{"compound": "rhombohedral HfSrAs2", "space_group": "R3m, rhombohedral", "method": "r2SCAN+rVV10", "colour CIELAB (L*)": 66, "colour CIELAB (a*)": 8, "colour CIELAB (b*)": 9, "colour CIELAB (C*)": 12}
{"compound": "cubic ZnRbFr2F6", "space_group": "Fm-3m, cubic", "method": "r²SCAN", "colour CIELAB (L*)": 38, "colour CIELAB (a*)": -9, "colour CIELAB (b*)": -18, "colour CIELAB (C*)": 20}
{"compound": "orthorhombic BiBa4Br3", "space_group": "Cmmm, orthorhombic", "method": "r2SCAN+rVV10", "colour CIELAB (L*)": 47, "colour CIELAB (a*)": -6, "colour CIELAB (b*)": -5, "colour CIELAB (C*)": 8}
{"compound": "cubic PtRhFe4", "space_group": "F-43m, cubic", "method": "r²SCAN", "colour CIELAB (L*)": 80, "colour CIELAB (a*)": 3, "colour CIELAB (b*)": -3, "colour CIELAB (C*)": 4}